DFT results

Within PET-OMAD-S (machine-learned potential), In$_{6}$PAs$_{4}$Sb in Pmm2 is found to have a lowest zone-center optical phonon frequency (negative if imaginary) of 33.85 cm-1, an average linear thermal expansion coefficient at 300 K of 4.503 ppm/°C, a mode-averaged Grüneisen parameter at T = 300 K of 0.519, a C$_{P}$(T = 300 K) of 285.0 J/(mol K) and an entropy at 298.15 K of 480.0 J/(mol K). Within r²SCAN+rVV10, Sb$_{3}$Te$_{2}$S$_{8}$ in C2/m is found to have a formation energy relative to the convex hull of 124 meV atom⁻¹, a cohesive energy of 2.98 eV per atom, a DOS at the Fermi level of 0.16 per eV per atom, a γ$_{bare}$ of 4.9 mJ/(mol K²), a D$_{calc}$ of 4.22 g/cc and a formation energy with SOC of -0.051 eV per atom.